DFT results

## UZr2C3 in Immm, #71
a calculation of the electrons' pair interaction (RPA screening on LDA's bands) results
screened Coulomb parameter N(E_F)⟨W⟩_FS: 0.33